Simulation summary

Within PBEsol, Ga2IrO6 [Pnnm, No. 58] is found to have a cell volume V (18 atoms) of 193.5 Å³.
Within PBEsol, RhTaP [Pnma, No. 62] is found to have a cell volume V of 166.5 Å³, a number of atoms in the cell of 12 and a volume per atom of 13.87 Å³.
AgKSe [Cmcm, No. 63] was studied in PET-OMat-S (machine-learned potential), where its cell volume V equals 372.9 Å³ and its number of formula units Z equals 4.
FeNbSb half-Heusler was studied in WC, where its cell volume V (Z = 4) equals 204.4 Å³.
Lu3Ni6Si2 [Im-3m] was studied in r2SCAN, where its cell volume V (Z = 4) equals 634.0 Å³.
Within r2SCAN, Zn4PbS2Se3 [R3m, No. 160] is found to have a cell volume V (hexagonal axes, Z = 3) of 722.3 Å³.
Within r2SCAN, Zn2NiSc3 [P4/mmm, No. 123] is found to have a cell volume V (6 atoms) of 104.7 Å³.
Mn2TiO6 [Pnnm] was studied in r2SCAN+U, where its cell volume V equals 173.9 Å³ and its number of formula units Z equals 2.
SrTh3Sb2 [P4/nmm] was studied in r2SCAN+rVV10, where its cell volume V (Z = 2) equals 380.4 Å³.
Within PBE, TaLuS4 [P-4m2, No. 115] is found to have a cell volume V of 123.8 Å³ and a number of atoms in the cell of 6.
Within PBEsol, Co2TaSc2 [Cmmm, No. 65] is found to have a cell volume V (10 atoms) of 167.0 Å³.
Sn2GeSi5 [P3m1] was studied in PET-OMat-S (machine-learned potential), where its cell volume V equals 195.4 Å³ and its number of formula units Z equals 1.
Within r2SCAN, HfMgAg2O4 [Pnnm, No. 58] is found to have a cell volume V of 216.8 Å³, a number of atoms in the cell of 16 and a volume per atom of 13.55 Å³.
Within PBEsol, PdK2C2 [P-3m1, No. 164] is found to have a cell volume V of 117.1 Å³ and a number of formula units Z of 1.
V2In3F9 [R-3c, No. 167] was studied in r2SCAN+U, where its cell volume V (hexagonal axes, 84 atoms) equals 1409 Å³.
Within r2SCAN+rVV10, MnCd4S5 [R3m, No. 160] is found to have a cell volume V (hexagonal axes) of 727.8 Å³ and a number of formula units Z of 3.
Os2AsP3 [Pm, No. 6] was studied in r2SCAN+rVV10, where its cell volume V equals 91.44 Å³ and its number of formula units Z equals 1.
Within r2SCAN+U, CuMnWO5F [Pna21] is found to have a cell volume V of 391.0 Å³ and a number of formula units Z of 4.
Sc2AsSb [P6_3/mmc, No. 194] was studied in r2SCAN, where its cell volume V (8 atoms) equals 184.9 Å³ and its volume per atom equals 23.11 Å³.
NbTiO4 [I-4m2, No. 119] was studied in r2SCAN, where its cell volume V equals 148.8 Å³ and its number of atoms in the cell equals 12.
Within rigid-ion Morse (force field), ZnMg2O3 [P-3m1, No. 164] is found to have a cell volume V of 56.20 Å³, a number of formula units Z of 1 and a volume per atom of 9.366 Å³.
Within r2SCAN+rVV10, In2S [P-3m1, No. 164] is found to have a cell volume V of 74.28 Å³, a number of formula units Z of 1 and a volume per atom of 24.76 Å³.
Pt2B [P63/mmc] was studied in rVV10, where its cell volume V equals 80.34 Å³ and its number of formula units Z equals 2.
Mg3ZnS3Te [Pm] was studied in SevenNet-0 (machine-learned potential), where its cell volume V (8 atoms) equals 197.2 Å³.
Within SevenNet-l3i5 (machine-learned potential), Au2AgGa [P-6m2] (remark: doubtful: it relaxed to a cell whose proportions differ from the given one's by over 8%) is found to have a cell volume V (4 atoms) of 72.15 Å³ and a volume per atom of 18.04 Å³.
CuLi2BN2 [P4_2/mnm, No. 136] was studied in HSE06, where its cell volume V equals 116.8 Å³ and its number of formula units Z equals 2.
Within PBEsol, WPbF6 [R-3, No. 148] (remark: doubtful) is found to have a cell volume V (hexagonal axes, Z = 3) of 427.7 Å³.
ThRe4P2 [Cmmm] was studied in r2SCAN, where its cell volume V (14 atoms) equals 227.5 Å³ and its volume per atom equals 16.25 Å³.
Within HSE06+D3, SnI2 [P-3m1, No. 164] is found to have a cell volume V (3 atoms) of 116.2 Å³.
Within r2SCAN, AgNb [P4/nmm, No. 129] is found to have a cell volume V (4 atoms) of 71.76 Å³.
Within rev-vdW-DF2, Sn2Te5 [R3m, No. 160] is found to have a cell volume V (hexagonal axes, Z = 3) of 682.3 Å³.
AuCaSi3 [I4mm, No. 107] was studied in rev-vdW-DF2, where its cell volume V equals 186.1 Å³, its number of atoms in the cell equals 10 and its volume per atom equals 18.61 Å³.